Calculated properties

r2SCAN gives Ce₂Ir₄LiSi₃ (P4̄m2, #115) a mean Bader basin volume (Li) of 2.9 Å³, a mean Bader basin volume (Ce) of 18.8 Å³, a mean Bader basin volume (Ir) of 23.7 Å³ and a mean Bader basin volume (Si) of 11.5 Å³.
r2SCAN gives InK₆O₄ (P6₃mc, #186) a mean Bader basin volume (K) of 21.8 Å³, a mean Bader basin volume (In) of 15.3 Å³ and a mean Bader basin volume (O) of 20.3 Å³.